{"compound": "silicon diselenide", "space_group": "I4̄2d", "method": "PET-MAD-S 1.6 (machine-learned potential)", "unit cell volume (12 atoms) [Å³]": 313.8}
{"compound": "TaIr₂", "space_group": "I4₁/amd", "method": "PET-OMat-S (machine-learned potential)", "unit cell volume [Å³]": 372.3, "number of formula units Z": 8}